Simulation summary

double perovskite Dy2NiMnO6
functional: r²SCAN+U shifted to the HSE06 gap
remark: 4f levels left out
optical absorption edge at 1 μm⁻¹ (direct transitions only): 3.36 eV
calculated absorption edge offset above E_g: 0.30 eV
optical absorption edge at 10 μm⁻¹ (direct transitions only): 3.42 eV
direct absorption coefficient at 589 nm: 0.00 per μm
photovoltaic efficiency limit of a 0.5 μm film from direct optical transitions: 1.7 %

CdI2-type ZrTe2
functional: HISS+SOC
calculated VBM–CBM gap: 0.00 eV

Na2AmS3 in C2/m
functional: r²SCAN
formation energy per atom: -1.53 eV per atom

Al2 C3 N6(01-12) slab in R-3c, no. 167, N-terminated, with C beneath, from the bulk band edges
functional: HSE
surface electron affinity (EA): 3.44 eV

Ni0.72W0.22Cu0.06 metallic glass
functional: r²SCAN
remark: a learned potential made the glass
mass density: 12.180 g/cm^3
mean coordination number: 12.328
mean bond distance: 2.546 Å
E_form: 0.129 eV per atom

MgTi5Ga3 in P63/mcm
functional: r²SCAN
bulk modulus B_0: 115 GPa

NaBr·2H2O in P21/c, no. 14
functional: r²SCAN+rVV10
√⟨u²⟩ per Cartesian component for Na at 298 K: 0.174 Å
√⟨u²⟩ per Cartesian component for O at 298 K: 0.182 Å
√⟨u²⟩ per Cartesian component for H at 298 K: 0.238 Å
√⟨u²⟩ per Cartesian component for Br at 298 K: 0.174 Å

D019 WIr3
functional: PBEsol+SOC
superconducting transition temperature for μ* = 0.10: 0.48 K
superconducting transition temperature for μ* = 0.16: 0.00 K